Calculated properties

With r2SCAN+SOC, we obtain for holes in hexagonal Li<sub>2</sub>O<sub>2</sub> (P6<sub>3</sub>/mmc, #194) a peak τ-scaled power factor σS²/τ at 300 K of 26 ×10¹⁰ W/(m K² s), a peak τ-scaled power factor σS²/τ at 600 K of 52 ×10¹⁰ W/(m K² s) and a peak τ-scaled power factor σS²/τ at 900 K of 70 ×10¹⁰ W/(m K² s).
Calculations on holes in AgBiO<sub>2</sub> (P2<sub>1</sub>/m, #11) with HSE06+SOC yield a peak τ-scaled power factor σS²/τ at 300 K of 20 ×10¹⁰ W/(m K² s), a peak τ-scaled power factor σS²/τ at 600 K of 47 ×10¹⁰ W/(m K² s) and a peak τ-scaled power factor σS²/τ at 900 K of 63 ×10¹⁰ W/(m K² s).
With HSE06+SOC, we obtain for holes in CuHg<sub>2</sub>GaS<sub>4</sub> (I-4, #82) a peak τ-scaled power factor σS²/τ at 300 K of 16 ×10¹⁰ W/(m K² s), a peak τ-scaled power factor σS²/τ at 600 K of 42 ×10¹⁰ W/(m K² s) and a peak τ-scaled power factor σS²/τ at 900 K of 67 ×10¹⁰ W/(m K² s).
With HSE06+SOC, we obtain for negative charge carriers (e⁻) in Li<sub>2</sub>CaTa<sub>2</sub>O<sub>7</sub> (Cmcm, #63) a peak τ-scaled power factor σS²/τ at 300 K of 9.2 ×10¹⁰ W/(m K² s), a peak τ-scaled power factor σS²/τ at 600 K of 23 ×10¹⁰ W/(m K² s) and a peak τ-scaled power factor σS²/τ at 900 K of 36 ×10¹⁰ W/(m K² s).
Calculations on holes in Cu<sub>2</sub>CdSiTe<sub>2</sub>Se<sub>2</sub> (Fmm2, #42) with r2SCAN+SOC (remark: The undoped crystal's own electrons and holes change the coefficient by 10 μV/K or more up to 10¹⁸ per cm³ at 600 K and up to 10¹⁹ at 900 K, and the second set's often at heavier doping and lower temperature too. Those values, of which some even have their sign reversed, hang on the gap, and on giving electrons and holes the same relaxation time. r2SCAN usually makes a gap too narrow. HSE06 gives these bands a gap of 1.08 eV) yield a peak thermoelectric power factor per relaxation time at 300 K for a thermopower magnitude of 100 μV/K or more of 7.1 ×10¹⁰ W/(m K² s).
With HSE06+SOC, we obtain for holes in NaInO<sub>2</sub> (R-3m, #166) a peak τ-scaled power factor σS²/τ at 300 K of 65 ×10¹⁰ W/(m K² s), a peak τ-scaled power factor σS²/τ at 600 K of 89 ×10¹⁰ W/(m K² s) and a peak τ-scaled power factor σS²/τ at 900 K of 91 ×10¹⁰ W/(m K² s).
With r2SCAN+SOC, we obtain for negative charge carriers (e⁻) in Na<sub>2</sub>Cd(SO<sub>4</sub>)<sub>2</sub> (C2/c, #15) a peak τ-scaled power factor σS²/τ at 300 K of 3.1 ×10¹⁰ W/(m K² s), a peak τ-scaled power factor σS²/τ at 600 K of 8.5 ×10¹⁰ W/(m K² s) and a peak τ-scaled power factor σS²/τ at 900 K of 15 ×10¹⁰ W/(m K² s).
With HSE06+SOC, we obtain for holes in AgBiIn4S8 (R3m) a peak τ-scaled power factor σS²/τ at 300 K of 20 ×10¹⁰ W/(m K² s), a peak τ-scaled power factor σS²/τ at 600 K of 28 ×10¹⁰ W/(m K² s) and a peak τ-scaled power factor σS²/τ at 900 K of 30 ×10¹⁰ W/(m K² s).
With r2SCAN+SOC, we obtain for electrons in SmVO4 (I41/amd) a peak τ-scaled power factor σS²/τ at 300 K of 4.4 ×10¹⁰ W/(m K² s), a peak τ-scaled power factor σS²/τ at 600 K of 12 ×10¹⁰ W/(m K² s) and a peak τ-scaled power factor σS²/τ at 900 K of 19 ×10¹⁰ W/(m K² s).
With r2SCAN+SOC, we obtain for holes in BaTi2O5 (C2) a peak τ-scaled power factor σS²/τ at 300 K of 5.9 ×10¹⁰ W/(m K² s), a peak τ-scaled power factor σS²/τ at 600 K of 8.9 ×10¹⁰ W/(m K² s) and a peak τ-scaled power factor σS²/τ at 900 K of 13 ×10¹⁰ W/(m K² s).
With HSE06+SOC, we obtain for holes in ScGaS<sub>3</sub> (Pnma, #62) a peak τ-scaled power factor σS²/τ at 300 K of 12 ×10¹⁰ W/(m K² s), a peak τ-scaled power factor σS²/τ at 600 K of 27 ×10¹⁰ W/(m K² s) and a peak τ-scaled power factor σS²/τ at 900 K of 40 ×10¹⁰ W/(m K² s).
Calculations on holes in SC16 GaAs (Pa-3, #205) with r2SCAN+SOC (remark: The undoped crystal's own electrons and holes change the coefficient by 10 μV/K or more up to 10¹⁹ per cm³ at 300 K, up to 10¹⁹ at 600 K and up to 10²⁰ at 900 K, and the second set's often at heavier doping and lower temperature too. Those values, of which some even have their sign reversed, hang on the gap, and on giving electrons and holes the same relaxation time. r2SCAN can close a real gap) yield a peak thermoelectric power factor per relaxation time at 300 K for a thermopower magnitude of 100 μV/K or more of 3.3 ×10¹⁰ W/(m K² s) and a peak thermoelectric power factor per relaxation time at 600 K for a thermopower magnitude of 100 μV/K or more of 15 ×10¹⁰ W/(m K² s).
Calculations on electrons in Ga2SbP (P-4m2) with r2SCAN+SOC (remark: The undoped crystal's own electrons and holes change the coefficient by 10 μV/K or more up to 10¹⁸ per cm³ at 600 K and up to 10¹⁹ at 900 K, and the second set's often at heavier doping and lower temperature too. Those values hang on the gap, and on giving electrons and holes the same relaxation time. r2SCAN usually makes a gap too narrow. HSE06 gives these bands a gap of 0.68 eV) yield a peak thermoelectric power factor per relaxation time at 300 K for a thermopower magnitude of 100 μV/K or more of 4.3 ×10¹⁰ W/(m K² s) and a peak thermoelectric power factor per relaxation time at 600 K for a thermopower magnitude of 100 μV/K or more of 15 ×10¹⁰ W/(m K² s).
With r2SCAN+SOC, we obtain for negative charge carriers (e⁻) in lanarkite-type Pb<sub>2</sub>O(SeO<sub>4</sub>) a peak τ-scaled power factor σS²/τ at 300 K of 6.0 ×10¹⁰ W/(m K² s), a peak τ-scaled power factor σS²/τ at 600 K of 15 ×10¹⁰ W/(m K² s) and a peak τ-scaled power factor σS²/τ at 900 K of 26 ×10¹⁰ W/(m K² s).
Calculations on holes in MgCdSn2As4 (I-4) with r2SCAN+SOC (remark: The undoped crystal's own electrons and holes change the coefficient by 10 μV/K or more up to 10¹⁸ per cm³ at 600 K and up to 10¹⁹ at 900 K, and the second set's often at heavier doping and lower temperature too. Those values, of which some even have their sign reversed, hang on the gap, and on giving electrons and holes the same relaxation time. r2SCAN usually makes a gap too narrow. HSE06 gives these bands a gap of 0.80 eV) yield a peak τ-scaled power factor σS²/τ at 300 K of 8.9 ×10¹⁰ W/(m K² s), a peak τ-scaled power factor σS²/τ at 600 K of 31 ×10¹⁰ W/(m K² s) and a peak τ-scaled power factor σS²/τ at 900 K of 55 ×10¹⁰ W/(m K² s).
Calculations on negative charge carriers (e⁻) in Sr<sub>2</sub>Ti<sub>6</sub>O<sub>11</sub>N<sub>2</sub> (Cm, #8) with r2SCAN+SOC yield a peak τ-scaled power factor σS²/τ at 300 K of 7.6 ×10¹⁰ W/(m K² s), a peak τ-scaled power factor σS²/τ at 600 K of 10 ×10¹⁰ W/(m K² s) and a peak τ-scaled power factor σS²/τ at 900 K of 13 ×10¹⁰ W/(m K² s).
Calculations on holes in CaMgS<sub>2</sub> (R-3m, #166) with HSE06+SOC yield a peak thermoelectric power factor per relaxation time at 300 K for a thermopower magnitude of 100 μV/K or more of 6.9 ×10¹⁰ W/(m K² s).
Calculations on holes in Ag<sub>2</sub>GeO<sub>3</sub> (P2<sub>1</sub>2<sub>1</sub>2<sub>1</sub>, #19) with r2SCAN+SOC (remark: The undoped crystal's own electrons and holes change the coefficient by 10 μV/K or more up to 10¹⁹ per cm³ at 600 K and up to 10²⁰ at 900 K, and the second set's often at heavier doping and lower temperature too. Those values, of which some even have their sign reversed, hang on the gap, and on giving electrons and holes the same relaxation time. r2SCAN usually makes a gap too narrow. HSE06 gives these bands a gap of 1.29 eV) yield a peak τ-scaled power factor σS²/τ at 300 K of 7.0 ×10¹⁰ W/(m K² s), a peak τ-scaled power factor σS²/τ at 600 K of 12 ×10¹⁰ W/(m K² s) and a peak τ-scaled power factor σS²/τ at 900 K of 15 ×10¹⁰ W/(m K² s).
With r2SCAN+SOC, we obtain for holes in BaCu<sub>2</sub>SnSeS<sub>3</sub> (P1, #1) (remark: The undoped crystal's own electrons and holes change the coefficient by 10 μV/K or more up to 10¹⁸ per cm³ at 900 K, and the second set's often at heavier doping and lower temperature too. Those values hang on the gap, and on giving electrons and holes the same relaxation time. r2SCAN usually makes a gap too narrow. HSE06 gives these bands a gap of 1.97 eV) a peak τ-scaled power factor σS²/τ at 300 K of 14 ×10¹⁰ W/(m K² s), a peak τ-scaled power factor σS²/τ at 600 K of 29 ×10¹⁰ W/(m K² s) and a peak τ-scaled power factor σS²/τ at 900 K of 37 ×10¹⁰ W/(m K² s).
With r2SCAN+SOC, we obtain for holes in Ca<sub>3</sub>Ga<sub>2</sub>O<sub>6</sub> (I4/mmm, #139) a peak thermoelectric power factor per relaxation time at 600 K for a thermopower magnitude of 100 μV/K or more of 16 ×10¹⁰ W/(m K² s).
Calculations on holes in SnO (Cmce, #64) with r2SCAN+SOC yield a peak τ-scaled power factor σS²/τ at 300 K of 12 ×10¹⁰ W/(m K² s), a peak τ-scaled power factor σS²/τ at 600 K of 39 ×10¹⁰ W/(m K² s) and a peak τ-scaled power factor σS²/τ at 900 K of 69 ×10¹⁰ W/(m K² s).
Calculations on holes in marcasite-type RuSb<sub>2</sub> with HSE06+SOC yield a peak thermoelectric power factor per relaxation time at 300 K for a thermopower magnitude of 100 μV/K or more of 20 ×10¹⁰ W/(m K² s).
With r2SCAN+SOC, we obtain for negative charge carriers (e⁻) in Al<sub>2</sub>AsP (P-4m2, #115) a peak τ-scaled power factor σS²/τ at 300 K of 3.4 ×10¹⁰ W/(m K² s), a peak τ-scaled power factor σS²/τ at 600 K of 14 ×10¹⁰ W/(m K² s) and a peak τ-scaled power factor σS²/τ at 900 K of 30 ×10¹⁰ W/(m K² s).
Calculations on holes in NaP<sub>15</sub> (P-1, #2) with r2SCAN+SOC yield a peak τ-scaled power factor σS²/τ at 300 K of 11 ×10¹⁰ W/(m K² s), a peak τ-scaled power factor σS²/τ at 600 K of 14 ×10¹⁰ W/(m K² s) and a peak τ-scaled power factor σS²/τ at 900 K of 17 ×10¹⁰ W/(m K² s).